## La2Pd3PtAl2 [P3m1]
DFT-r2SCAN results
elastic shear modulus: 33.4 GPa
tensile modulus: 89.8 GPa
negative ratio of transverse to axial strain: 0.34
density ρ: 8.44 g cm⁻³
bulk modulus of elasticity: 92.3 GPa
Ranganathan–Ostoja-Starzewski anisotropy index: 0.23

## CdTa(BF4)F6 [P2_1/c]
DFT-r2SCAN results
electric field gradient (EFG) V_zz at cadmium nuclei: 3.04 ×10²¹ V/m²
η_Q(Cd): 0.91
electric field gradient (EFG) V_zz at tantalum nuclei: 9.41 ×10²¹ V/m²
η_Q(Ta): 0.76
unsigned quadrupole coupling constant (QCC) of Ta: 722 MHz
highest Ta NQR frequency: 145 MHz

## ZrSi2O6 [C2/c], (11-1) surface
DFT-r2SCAN results
specific surface energy: 1.0 J m-2

## Ta–Hf–Zr–O glass (21.4 at.% Ta, 4.5 at.% Hf, 3.9 at.% Zr and 70.2 at.% O)
DFT-r2SCAN results
remark: a learned potential made the glass
static relative permittivity: 18.124

## Ta4Fe5Zn [P4/mmm]
DFT-r2SCAN results
remark: metallic, and in good metals electrons carry most of the heat
K/G: 2.24
P-wave velocity V_P: 4.89 km s⁻¹
shear-wave speed c_s: 2.59 km s⁻¹
average sound velocity: 2.89 km s⁻¹
Debye temperature: 358 K
glass limit of κ_lat: 0.97 W/m·K

## Ag2MgSiTe4 [I-42m], temperature: 300
r2SCAN+rVV10 results
lattice contribution to the c-axis thermal conductivity at 300 K from Boltzmann transport theory at the r2SCAN level: 0.72 W/m·K

## Ca2PtCu3Ga4 [P-4m2]
DFT-r2SCAN results
density of states at the Fermi level: 0.42 per eV per atom

## cubic double perovskite Sr2MgTeO6, mobile electrons
r2SCAN + SOC results
maximum power factor divided by relaxation time at 300 K: 2.6 ×10¹⁰ W/(m K² s)
maximum power factor divided by relaxation time at 600 K: 7.1 ×10¹⁰ W/(m K² s)
maximum power factor divided by relaxation time at 900 K: 13 ×10¹⁰ W/(m K² s)

## LaAu2Ge2 [I4/mmm]
optB86b-vdW results
compressional wave velocity v_p: 3.59 km s⁻¹
transverse acoustic velocity: 1.75 km s⁻¹
Debye temperature: 211 K

## wurtzite-derived MgGeN2
DFT-r2SCAN results
average Bader charge of Mg: 1.70 e
average Bader charge of Ge: 2.06 e
average Bader charge of N: -1.88 e

## WB2 [R-3m]
PET-OMAD-S (machine-learned potential) results
remark: without LO-TO splitting
top zone-centre optical mode: 730 cm^-1

## Y2Mo3Ge4 [Pnma]
r2SCAN, intrinsic part, bands filled at 300 K results
SHC for spin along the spin-current direction (r2SCAN): 72 ħ/e S/cm
intrinsic spin Hall conductivity calculated with r²SCAN: 12 ħ/e S/cm

## ThMnPo3 [Cmcm]
r2SCANh results
r²SCANh bandgap E_g: 0.68 eV
minimum direct gap minus fundamental gap from r2SCANh: 0.34 eV

## Li6LaAs3 [P2/c]
DFT-r2SCAN results
calculated E_g (direct): 1.45 eV

## La12InSi6 [Im-3]
DFT-r2SCAN results
unscreened Drude plasma energy: 1.29 eV
energy of the lowest plasmon mode: 12.31 eV
quasi-static Q_LSPR (−ε_1/ε_2) at 633 nm: 0.07
total solar absorptance of an opaque surface: 44 %
luminous transmittance of a 10 nm thick film: 25 %
absorptive part ε_2 of the interband dielectric function averaged from 800 to 2500 nm: 35

## Sr2MgBi2 [Cmc2_1]
PET-OMat-S (machine-learned potential) results
atomic volume: 37 A^3/atom

## FrMgAuS2 [Cmme]
r2SCAN+rVV10 results
electron band mass: 0.45 m₀

## Ti3TaC2 [P6_3/mmc], F substitutional on C, substituted fraction x = 1/16
DFT-r2SCAN results
lattice parameter a: 3.027 Å
unit cell dimension c: 19.62 Å
average bond length at the dopant site (6 nearest neighbors): 2.244 Å
change in cell volume per atom: 0.051 %

## Cs3TlPu2Cl9 [C2/m]
r2SCAN+U results
μ_0M_s: 0.23 T
DOS spin polarization at E_F: 100 %

## K3LiBe2H8 [P-3m1]
DFT-r2SCAN results
in-plane (ab) electron effective mass: 0.74 m₀
m_e*[001]: 0.50 m₀

## Ta2WN3 [Amm2]
DFT-PBEsol results
lowest ω_opt(Γ) (< 0 if imaginary): 129.8 cm^-1
dimensionless electron–phonon coupling λ_el-ph: 0.791
electron mean free path λ (300 K): 4.496 nm

## Na8CmSi6O18 [R-3m]
r2SCAN shifted to the HSE06 gap results
calculated energy difference ΔE (absorption onset minus band gap): 0.58 eV
photon energy at which the direct absorption coefficient reaches 10 μm⁻¹: 2.08 eV
direct contribution to the absorption coefficient at 589 nm: 14 per μm
theoretical maximum power conversion efficiency of a 0.5 μm thick solar cell from direct absorption: 15.9 %

## HfNiPtIn [F-43m]
DFT-r2SCAN results
reflectivity (450 nm): 42 %
reflectivity (550 nm): 40 %
reflectivity (633 nm): 45 %
reflectivity (650 nm): 44 %

## La2Ge2Se [R-3m]
DFT (LDA) results
enthalpy of formation: -1.3 eV/atom

## MAX-phase Ti2AlN
DFT-r2SCAN results
elastic compliance sum S11 + S12 at 0 K: 2.85 1/TPa
elastic compliance S13 at 0 K: -0.82 1/TPa
elastic compliance S33 at 0 K: 3.72 1/TPa

## CsInI4 [P21/c]
r2SCAN+rVV10 results
Cs 5p orbital occupancy per atom: 6.0
occupied Cs 5p band center relative to the valence band maximum: -7.57 eV
In 5s orbital occupancy per atom: 1.0
occupied In 5s band center relative to the valence band maximum: -5.80 eV
In 5p orbital occupancy per atom: 1.7
I 5p orbital occupancy per atom: 5.3

## spinel MgCr2S4, start: r²SCAN
spin-polarised G0W0 from r2SCAN (with r2SCAN+U's spin-orbit coupling added) results
G0W0 quasiparticle band gap including spin-orbit coupling (r2SCAN starting point): 2.53 eV
energy separation between spin-up and spin-down conduction band minima from single-shot GW on r2SCAN with SOC: 0.11 eV
position of the lowest empty d state relative to the CBM from r²SCAN-based G₀W₀ with spin-orbit coupling: 0.00 eV

## Sc4BiSb3Te4 [I4mm]
PET-OMat-S (machine-learned potential) results
lowest ω_opt(Γ) (< 0 if imaginary): 43.46 cm^-1

## c-BN
r2SCAN+D3 results
K_0: 396 GPa
expt.: bulk modulus 369 GPa (cubic)

## Sr2Au4InSi3 [P-4m2]
DFT-r2SCAN results
unscreened Drude plasma energy: 5.47 eV
minimum Drude plasma frequency over polarization directions: 5.31 eV
energy of the lowest plasmon mode: 13.10 eV
quasi-static Q_LSPR (−ε_1/ε_2) at 633 nm: 0.07
total solar absorptance of an opaque surface: 38 %
luminous transmittance of a 10 nm thick film: 30 %

## Ti2MnRh3 [Cmmm]
DFT-r2SCAN results
unsigned quadrupole coupling constant (QCC) of Mn: 6.61 MHz
highest Mn NQR frequency: 1.98 MHz

## Ba6Sr3Ir [Cmcm]
DFT-r2SCAN results
average Bader volume of Ba: 52.9 Å^3
average Bader volume of Sr: 68.7 Å^3
average Bader volume of Ir: 49.8 Å^3